DFT results

zinc-blende ZnSe (F-43m), vacancy of Se next to a vacancy of Se
functional: HSE
net spin moment (charge +4): 0 μB
net spin moment (charge +2): 0 μB
net spin moment (charge 0): 0 μB

nitrosyl fluoride (P2$_{1}$2$_{1}$2$_{1}$), at 3 GPa
functional: r²SCAN+D3(BJ)
volume: 11.4 Å³ per atom

Ca$_{4}$AuGe$_{3}$ (Pmm2)
functional: r²SCAN
mean Bader charge (Ca): 1.37 e
mean Bader charge (Au): -1.62 e
mean Bader charge (Ge): -1.29 e

carbon disulfide (P4$_{2}$/mnm), at 3 GPa
functional: r²SCAN+rVV10
calculated band gap: 2.27 eV